DFT results

[r²SCAN] rhombohedral Fe₁₂LaB₆ (space group R-3m): energy of formation = -0.16 eV/atom
[r²SCAN] (114)-oriented tetragonal Au₃Pd₄Mg surface (space group I4/mmm), top layer Au3Pd4Mg, then Au3Pd4Mg: surface energy = 1.25 J/m2
[r²SCAN] orthorhombic Eu₂SmLiO₄ (space group Pnma), temperature: 600 K: lattice thermal conductivity = 1.5 W/(m K), isotopically pure lattice thermal conductivity = 1.6 W/(m K), lattice thermal conductivity in 100 nm grains = 1.4 W/(m K), lattice thermal diffusivity = 0.56 mm²/s, isochoric heat capacity = 2.78 MJ/(m³ K), heat capacity weighted anharmonic linewidth percent of frequency = 7.2
[r²SCAN] (20-1)-oriented monoclinic GeAsN₃ surface (space group P2₁): surface energy = 0.43 J/m2